Within r2SCAN meta-GGA, Ti10Al3Sb3 (space group P-62m) is found to have a shear modulus μ of 61.5 GPa, a Young's modulus E of 158 GPa, a Poisson's ratio ν of 0.28, a ρ_calc of 5.41 g/cm^3, a B of 120 GPa and a universal anisotropy index A^U of 0.36.

Within r2SCAN meta-GGA, Ag5ScF8 (space group I-4) is found to have a shear modulus μ of 7.5 GPa, a Young's modulus E of 22.0 GPa, a Poisson's ratio ν of 0.46, a ρ_calc of 6.77 g/cm^3, a B of 81.2 GPa and a universal anisotropy index A^U of 1.8.

MnPd12Cu6 (space group R-3) was studied in r2SCAN meta-GGA, where its shear modulus μ equals 49.4 GPa, its Young's modulus E equals 135 GPa, its Poisson's ratio ν equals 0.37, its ρ_calc equals 10.8 g/cm^3, its B equals 172 GPa and its universal anisotropy index A^U equals 2.1.

Within r2SCAN+U, ZnMn2SnO6 (space group R3) is found to have a shear modulus μ of 64.1 GPa, a Young's modulus E of 171 GPa, a Poisson's ratio ν of 0.34, a ρ_calc of 5.96 g/cm^3, a B of 170 GPa and a universal anisotropy index A^U of 0.62.

Ti4IrPd3 (space group P4/mmm) was studied in r2SCAN meta-GGA, where its shear modulus μ equals 69.1 GPa, its Young's modulus E equals 184 GPa, its Poisson's ratio ν equals 0.33, its ρ_calc equals 9.51 g/cm^3, its B equals 180 GPa and its universal anisotropy index A^U equals 0.60.

Ca3Al4Sn2 (space group P-62m) was studied in r2SCAN meta-GGA, where its shear modulus μ equals 31.6 GPa, its Young's modulus E equals 79.1 GPa, its Poisson's ratio ν equals 0.25, its ρ_calc equals 3.61 g/cm^3, its B equals 52.8 GPa and its universal anisotropy index A^U equals 0.13.

Within r2SCAN+rVV10, CaPdBi (space group Pnma) is found to have a shear modulus μ of 28 GPa and a Young's modulus E of 74 GPa.

Within r2SCAN+rVV10, manganese thiophosphate (MnPS3) (space group P-31m) is found to have a shear modulus μ of 17.5 GPa, a Young's modulus E of 44.1 GPa, a Poisson's ratio ν of 0.26, a ρ_calc of 2.95 g/cm^3, a B of 24.3 GPa and a universal anisotropy index A^U of 6.5.